Simulation summary

Mg2Si [Fm-3m]; r2SCAN0; bulk modulus 60 GPa; vs measured: bulk modulus = 57 GPa